When monoclinic AlGa₃In₂N₆ [Pm] is calculated with GFN1-xTB (tight binding), the volume of the conventional unit cell (Z = 1) is 170.5 Å³.

When tetragonal Cu₄TiSc₃ [P4/mmm] is calculated with r2SCAN, the cell volume V (Z = 1) is 130.1 Å³ and the volume per atom is 16.27 Å³.